Calculated properties

[r2SCAN+rVV10] GeSbTe3 [R-3]: unit-cell volume (hexagonal axes, Z = 6) = 981.3 Å³
[SevenNet-0 (machine-learned potential)] Ta4RhAu3 [I4/mmm] (remark: doubtful: it relaxed to a cell whose proportions differ from the given one's by over 8%): conventional cell volume (16 atoms) = 279.1 Å³
[r²SCAN] GePb10Sn3 [R3m]: unit-cell volume (hexagonal axes, 42 atoms) = 1643 Å³
[SevenNet-l3i5 (machine-learned potential)] Ba2CrO4 [I4/mmm]: cell volume (14 atoms) = 219.5 Å³
[GGA-PBEsol] HfTaGe [P4/nmm]: unit cell volume = 107.3 Å³, number of atoms in the cell = 6
[r²SCAN] OsO2 [P42/mnm]: unit cell volume = 64.49 Å³, number of atoms in the cell = 6
[r²SCAN] NaPt5Ge2 [Immm]: volume of the unit cell = 273.0 Å³, number of formula units Z = 2
[MACE-MPA-0 (machine-learned potential)] CuFePd3 [Cmcm]: conventional cell volume (Z = 4) = 284.0 Å³